DFT results

At the DFT (r2SCAN) level, a vacancy–Al defect pair (v_Te–Al_Zn) in TeZn in No. 216 (remark: the host may rearrange around Al_Zn–v_Te(0); the host may rearrange around Al_Zn–v_Te(-1); Al_Zn–v_Te can rearrange into a lower defect) shows a metastable E(0/1-) - E_VBM of 0.90 eV.
At the hybrid DFT (HSE06) level, S on O's site next to Ta on Hf's site in monoclinic HfO2 in P21/c (remark: S_O–Ta_Hf(+5) may not be converged; the host may rearrange around S_O–Ta_Hf(+5); a level of S_O–Ta_Hf may be missing) shows a metastable E(6+/5+) - E_VBM of 0.14 eV, a metastable E_CBM - E(6+/5+) of 5.55 eV, a metastable E(5+/4+) - E_VBM of 1.92 eV and a metastable E_CBM - E(5+/4+) of 3.77 eV.
According to hybrid DFT (HSE06), Ge on La's site next to Si on La's site in hexagonal La2O3 in P-3m1 (remark: some electrons of Ge_La–Si_La(-4) may be the host's own; Ge_La–Si_La(-4) may not be converged; the host may rearrange around Ge_La–Si_La(-4)) has a metastable E(3-/4-) - E_VBM of 4.18 eV and a metastable E_CBM - E(3-/4-) of 1.12 eV.
According to hybrid DFT (HSE06), Ca on Zr's site next to Mg on Zr's site in monoclinic ZrO2 in P21/c has a metastable E(3-/4-) - E_VBM of 1.79 eV and a metastable E_CBM - E(3-/4-) of 3.42 eV.
According to hybrid DFT (HSE06), a N–Al defect pair (N_O–Al_Zn) in GaInO4Zn in No. 10 (long-range-ordered alloy) has a metastable E(4+/3+) - E_VBM of 0.27 eV, a metastable E_CBM - E(4+/3+) of 2.71 eV, a metastable E(3+/2+) - E_VBM of 0.33 eV, a metastable E_CBM - E(3+/2+) of 2.65 eV, a metastable E(2+/1+) - E_VBM of 0.53 eV and a metastable E_CBM - E(2+/1+) of 2.45 eV.
At the hybrid DFT (HSE06) level, a Sc vacancy defect in bixbyite O3Sc2 shows a metastable E(0/1-) - E_VBM of 2.01 eV, a metastable E_CBM - E(0/1-) of 3.69 eV, a metastable E(1-/2-) - E_VBM of 1.84 eV, a metastable E_CBM - E(1-/2-) of 3.85 eV, a metastable E(2-/3-) - E_VBM of 1.47 eV and a metastable E_CBM - E(2-/3-) of 4.23 eV.
At the hybrid DFT (HSE06) level, an O–P defect pair (O_i–P_C) in 4H-CSi shows a metastable E(0/1-) - E_VBM of 0.89 eV and a metastable E_CBM - E(0/1-) of 2.25 eV.
According to DFT (r2SCAN), a H–N defect pair (H_i–N_O) in anatase O2Ti in No. 141 has a metastable E(5+/4+) - E_VBM of 1.51 eV, a metastable E(4+/3+) - E_VBM of 1.11 eV, a metastable E(3+/2+) - E_VBM of 1.03 eV, a metastable E(2+/1+) - E_VBM of 1.49 eV and a metastable E(1+/0) - E_VBM of 0.67 eV.
At the DFT (r2SCAN) level, a P–Be defect pair (P_N–Be_Ga) in α-GaN (remark: Be_Ga–P_N can rearrange into a lower defect) shows a metastable E(4+/3+) - E_VBM of -0.36 eV, a metastable E(3+/2+) - E_VBM of -0.35 eV and a metastable E(2+/1+) - E_VBM of -0.20 eV.
At the hybrid DFT (HSE06) level, As on Si's site next to F on O's site in alpha-quartz SiO2 in P3221 shows a metastable E(2+/1+) - E_VBM of 1.83 eV, a metastable E_CBM - E(2+/1+) of 5.95 eV, a metastable E(1+/0) - E_VBM of 1.73 eV, a metastable E_CBM - E(1+/0) of 6.05 eV, a metastable E(0/1-) - E_VBM of 7.50 eV and a metastable E_CBM - E(0/1-) of 0.28 eV.
According to DFT (r2SCAN), C on Si's site next to interstitial H in β-Si3N4 in P63/m has a metastable E(1+/0) - E_VBM of 2.29 eV, a metastable E(0/1-) - E_VBM of 2.15 eV, a metastable E(1-/2-) - E_VBM of 4.13 eV and a metastable E(2-/3-) - E_VBM of 3.71 eV.
At the DFT (r2SCAN) level, a substitutional F impurity at the O site in wurtzite BeO in No. 186 (remark: some electrons of F_O(-3) may be the host's own) shows a metastable E(2-/3-) - E_VBM of 7.77 eV.
At the hybrid DFT (HSE06) level, N on O's site next to N on O's site in rutile GeO2 in P42/mnm shows a metastable E(2+/1+) - E_VBM of 1.63 eV, a metastable E_CBM - E(2+/1+) of 2.11 eV, a metastable E(1+/0) - E_VBM of 1.27 eV and a metastable E_CBM - E(1+/0) of 2.47 eV.
According to hybrid DFT (HSE06), a vacancy–Mg defect pair (v_In–Mg_In) in zinc blende InP (remark: Mg_In–v_In can rearrange into a lower defect) has a metastable E(1-/2-) - E_VBM of 0.92 eV, a metastable E_CBM - E(1-/2-) of 0.43 eV, a metastable E(2-/3-) - E_VBM of 0.90 eV and a metastable E_CBM - E(2-/3-) of 0.45 eV.
At the hybrid DFT (HSE06) level, a H–Te defect pair (H_i–Te_As) in zinc blende AsGa shows a metastable E(2+/1+) - E_VBM of 1.01 eV and a metastable E_CBM - E(2+/1+) of 0.34 eV.
According to hybrid DFT (HSE06), C on O's site next to Zr on In's site in bixbyite In2O3 in Ia-3 (remark: C_O–Zr_In(+7) may not be converged) has a metastable E(7+/6+) - E_VBM of 1.26 eV and a metastable E_CBM - E(7+/6+) of 1.34 eV.
At the DFT (r2SCAN) level, interstitial H in cubic Y2O3 in Ia-3 shows a metastable E(1+/0) - E_VBM of 4.14 eV and a metastable E(0/1-) - E_VBM of 1.19 eV.
According to DFT (r2SCAN), a substitutional F impurity at the O site in θ-Al2O3 in No. 12 has a metastable E(1+/0) - E_VBM of 5.46 eV and a metastable E(0/1-) - E_VBM of 5.13 eV.
According to DFT (r2SCAN), a P–P defect pair (P_Si–P_Si) in HfO4Si in No. 141 (remark: some electrons of P_Si–P_Si(-6) may be the host's own; P_Si–P_Si(-6) may not be converged; the host may rearrange around P_Si–P_Si(-6)) has a metastable E(5-/6-) - E_VBM of 5.34 eV.
According to DFT (r2SCAN), a vacancy–W defect pair (v_Zr–W_Hf) in HfO4Zr in No. 7 (long-range-ordered alloy) (remark: some electrons of W_Hf–v_Zr(-7) may be the host's own; W_Hf–v_Zr(-7) may not be converged; a level of W_Hf–v_Zr may be missing) has a metastable E(6-/7-) - E_VBM of 4.46 eV.
According to hybrid DFT (HSE06), a vacancy–vacancy defect pair (v_Zn–v_Se) in zinc blende SeZn has a metastable E(1-/2-) - E_VBM of 1.47 eV and a metastable E_CBM - E(1-/2-) of 0.95 eV.
At the hybrid DFT (HSE06) level, antisite O on the N sublattice in sinoite (N2OSi2) shows a metastable E(1+/0) - E_VBM of 4.67 eV, a metastable E_CBM - E(1+/0) of 1.94 eV, a metastable E(0/1-) - E_VBM of 4.44 eV, a metastable E_CBM - E(0/1-) of 2.17 eV, a metastable E(1-/2-) - E_VBM of 6.38 eV and a metastable E_CBM - E(1-/2-) of 0.22 eV.
According to DFT (r2SCAN), a Mg–B defect pair (Mg_B–B_N) in hexagonal BN has a metastable E(1-/2-) - E_VBM of 4.65 eV.